Calculated properties

r2SCAN+rVV10 with HSE06 band edges gives orthorhombic HfTe5(010)/monoclinic Zn3Mo2O9(001) (remark: this method failed a lab check: a barrier's change between two metals on one substrate) a Φ_Bn of 1.97 eV and a Φ_Bp of 2.44 eV.
r2SCAN with HSE06 band edges predicts that the CaSi/InGaP2(110) interface (remark: this method failed a lab check: a barrier's change between two contacts on one III–V crystal; this method failed a lab check: a barrier's change between two nitrides or other such compounds on Si or Ge) has a Φ_Bn of 0.483 eV and a Φ_Bp of 1.25 eV.